Computed values

r2SCAN predicts that Cu3ZrSe4 (P-43m) has an energy above the ground-state hull of 88 meV per atom, a cohesive energy per atom of 4.06 eV/atom, a DOS at the Fermi level of 1.00 per eV per atom, a band-structure Sommerfeld coefficient γ_band of 18.88 mJ/(mol K²) and a ρ of 5.35 g/cm3.
r2SCAN+rVV10 predicts that Rb6Sn5I6F10 (C2/m) has a vibrational entropy S_vib at T = 50 K of 275 J/(mol K), a vibrational entropy S_vib at T = 100 K of 567 J/(mol K), a vibrational entropy S_vib at T = 200 K of 950 J/(mol K), a vibrational entropy S_vib at T = 298 K of 1196 J/(mol K), a vibrational entropy S_vib at T = 600 K of 1652 J/(mol K) and a vibrational entropy S_vib at T = 1000 K of 1993 J/(mol K).
r2SCAN gives YHf2Zn9 (R-3m) an energy above the ground-state hull of 0.0 meV per atom, a cohesive energy per atom of 2.83 eV/atom, a DOS at the Fermi level of 0.46 per eV per atom, a band-structure Sommerfeld coefficient γ_band of 13.1 mJ/(mol K²), a ρ of 8.81 g/cm3 and a formation energy with SOC of -0.319 eV/atom.
PBEsol+DMFT gives YPd2Al (P63/mmc) ((0001)-plane biaxial strain: -1%) a Sommerfeld constant of 5.012 mJ/(mol K²).
r2SCAN+rVV10 predicts that La2Ag3SnSe6 (C2/m) has an energy above the ground-state hull of 102 meV per atom, a cohesive energy per atom of 4.19 eV/atom, a DOS at the Fermi level of 0.37 per eV per atom, a band-structure Sommerfeld coefficient γ_band of 10.4 mJ/(mol K²), a ρ of 6.70 g/cm3 and a formation energy with SOC of -1.049 eV/atom.
r2SCAN predicts that ScNb2Mn9 (C2/m) has a cohesive energy per atom of 3.83 eV/atom, a DOS at the Fermi level of 0.63 per eV per atom, a band-structure Sommerfeld coefficient γ_band of 17.8 mJ/(mol K²) and a ρ of 6.65 g/cm3.
r2SCAN predicts that LiTaF6 (R-3) has a vibrational entropy S_vib at T = 50 K of 22.4 J/(mol K), a vibrational entropy S_vib at T = 100 K of 64.8 J/(mol K), a vibrational entropy S_vib at T = 200 K of 142.4 J/(mol K), a vibrational entropy S_vib at T = 298 K of 202.4 J/(mol K), a vibrational entropy S_vib at T = 600 K of 325.6 J/(mol K) and a vibrational entropy S_vib at T = 1000 K of 424.0 J/(mol K).
r2SCAN gives cubic boron phosphide (BP) a vibrational entropy S_vib at T = 50 K of 0.2 J/(mol K), a vibrational entropy S_vib at T = 100 K of 1.8 J/(mol K), a vibrational entropy S_vib at T = 200 K of 9.8 J/(mol K), a vibrational entropy S_vib at T = 298 K of 19.2 J/(mol K), a vibrational entropy S_vib at T = 600 K of 44.8 J/(mol K) and a vibrational entropy S_vib at T = 1000 K of 67.8 J/(mol K). In experiments on it, the standard entropy is 26.8 J/(mol K) (zincblende, 298.15 K).